DFT results

- Hf2Zr3Ti5Zn10 (I4mm): PBEsol cell volume V 651.4 Å³, number of atoms in the cell 40
- Li3SrGaSe4 (Pnma): r2SCAN cell volume V (36 atoms) 887.8 Å³
- tetragonal KO2 (I4/mmm): rVV10 cell volume V (Z = 2) 98.76 Å³, volume per atom 16.46 Å³
- TaWGe2Si2 (P4/mmm): PBEsol cell volume V 87.42 Å³, number of formula units Z 1
- Rb3BO3 (P6_3/m): PBE cell volume V 387.5 Å³, number of atoms in the cell 14
- NbN (Fm-3m): r2SCAN cell volume V (8 atoms) 85.80 Å³, volume per atom 10.72 Å³
- Tl3FBr2 (Immm): PBEsol cell volume V 358.0 Å³, number of atoms in the cell 12
- AgAlGe (F-43m): PET-OMAD-S (machine-learned potential) cell volume V 228.1 Å³, number of atoms in the cell 12
- AgGa3As2Te2 (P-4m2): HISS cell volume V (Z = 1) 209.6 Å³
- NiAl (R-3m): SevenNet-0 (machine-learned potential) cell volume V (hexagonal axes) 75.03 Å³, number of formula units Z 3, volume per atom 12.50 Å³
- ScHfS (P4/nmm): r2SCAN cell volume V (6 atoms) 118.3 Å³, volume per atom 19.72 Å³
- CoNiCu3 (I4mm): PBEsol cell volume V 109.3 Å³, number of formula units Z 2, volume per atom 10.93 Å³
- Hf3C (R-3m): r2SCAN cell volume V (hexagonal axes) 215.0 Å³, number of formula units Z 3
- Li2YBiTe4 (P2/m): vdW-DF-C09 cell volume V (8 atoms) 229.3 Å³
- MgAlSbTe (Cm): HSE06 cell volume V (8 atoms) 251.2 Å³
- InGaPSb (Pmm2): PET-MAD-S 1.6 (machine-learned potential) cell volume V (4 atoms) 108.5 Å³